First-principles data

Q: What does DFT-PBEsol give for La$_3$AuGa$_5$ (P$\bar{6}$2m)?
A: The density of states within about 0.2 eV of the Fermi level is 0.525 states/eV per atom.